DFT results

crystal, symmetry, functional, result
FeSi-type ruthenium monosilicide, "P213, #198", MACE-MPA-0 (machine-learned potential), cell volume V 105.3 Å³; number of atoms in the cell 8; volume per atom 13.16 Å³
niobium iron antimonide, "F-43m, #216", GGA-PBEsol, volume of the conventional unit cell (Z = 4) 204.1 Å³